r2SCAN run on orthorhombic ScMg₂In (Amm2, no. 38) finished: reflectivity at 450 nm = 53 %, reflectivity at 550 nm = 58 %, reflectivity at 633 nm = 63 %, reflectivity at 650 nm = 63 %
r2SCAN run on Ti3GeN2 (P63/mmc) finished: reflectivity at 450 nm = 51 %, reflectivity at 550 nm = 64 %, reflectivity at 633 nm = 69 %, reflectivity at 650 nm = 70 %
r2SCAN run on hexagonal Au₃In (P6₃/mmc, no. 194) finished: reflectivity at 450 nm = 59 %, reflectivity at 550 nm = 61 %, reflectivity at 633 nm = 61 %, reflectivity at 650 nm = 63 %
r2SCAN run on rhombohedral SrPtZn₂ (R-3m, no. 166) finished: reflectivity at 450 nm = 47 %, reflectivity at 550 nm = 61 %, reflectivity at 633 nm = 65 %, reflectivity at 650 nm = 66 %
r2SCAN run on hexagonal YbPt₃Ga₂ (P6/mmm, no. 191) finished: reflectivity at 450 nm = 66 %, reflectivity at 550 nm = 61 %, reflectivity at 633 nm = 63 %, reflectivity at 650 nm = 64 %
r2SCAN run on orthorhombic HfZr₅Zn₆ (Cmmm, no. 65) finished: reflectivity at 450 nm = 53 %, reflectivity at 550 nm = 58 %, reflectivity at 633 nm = 56 %, reflectivity at 650 nm = 55 %
r2SCAN run on rhombohedral YPt₄Zn₂Al (R-3m, no. 166) finished: reflectivity at 450 nm = 55 %, reflectivity at 550 nm = 62 %, reflectivity at 633 nm = 67 %, reflectivity at 650 nm = 68 %
r2SCAN run on orthorhombic Sc₅Pd₆Ag (Immm, no. 71) finished: reflectivity at 450 nm = 31 %, reflectivity at 550 nm = 37 %, reflectivity at 633 nm = 52 %, reflectivity at 650 nm = 57 %
r2SCAN run on orthorhombic Ca₃MgGa₃ (Cmcm, no. 63) finished: reflectivity at 450 nm = 53 %, reflectivity at 550 nm = 66 %, reflectivity at 633 nm = 67 %, reflectivity at 650 nm = 66 %
r2SCAN run on hexagonal Sc₆SiBi₂ (P-62m, no. 189) finished: reflectivity at 450 nm = 41 %, reflectivity at 550 nm = 39 %, reflectivity at 633 nm = 45 %, reflectivity at 650 nm = 47 %
r2SCAN run on orthorhombic ordered Hf₀.₅Zr₀.₅Ni (Amm2, no. 38) finished: reflectivity at 450 nm = 49 %, reflectivity at 550 nm = 53 %, reflectivity at 633 nm = 55 %, reflectivity at 650 nm = 55 %
r2SCAN run on tetragonal SrAu₄Al₄ (I4/m, no. 87) finished: reflectivity at 450 nm = 58 %, reflectivity at 550 nm = 59 %, reflectivity at 633 nm = 59 %, reflectivity at 650 nm = 58 %
r2SCAN run on ScZrZnGa (F-43m) finished: reflectivity at 450 nm = 51 %, reflectivity at 550 nm = 53 %, reflectivity at 633 nm = 58 %, reflectivity at 650 nm = 58 %
r2SCAN run on tetragonal Sc₂Cu₂Sn (P4/mbm, no. 127) finished: reflectivity at 450 nm = 50 %, reflectivity at 550 nm = 52 %, reflectivity at 633 nm = 54 %, reflectivity at 650 nm = 55 %
r2SCAN run on L21 Fe₂CrAl finished: reflectivity at 450 nm = 58 %, reflectivity at 550 nm = 54 %, reflectivity at 633 nm = 58 %, reflectivity at 650 nm = 58 %
r2SCAN run on cubic Ca₃YAu₄ (Im-3m, no. 229) finished: reflectivity at 450 nm = 43 %, reflectivity at 550 nm = 37 %, reflectivity at 633 nm = 59 %, reflectivity at 650 nm = 62 %